Crystal & Space group & Case & Functional & Cutoff frequency for 50% of the phonon heat transport [cm^-1] & Cutoff frequency for 90% of the phonon heat transport [cm^-1] \\
\hline
double perovskite Ca₂InO₆Sb & - & for T = 300 K & r²SCAN & 68 & 221 \\
AmAsO4 & I41/a & at 600 K & r²SCAN & 51 & 217 \\
Cu2CdGeSe2S2 & C2 & at 300 K & r²SCAN & 27 & 57 \\
pyr-iron trifluoride & - & for T = 600 K & r2SCAN+U & 60 & 255 \\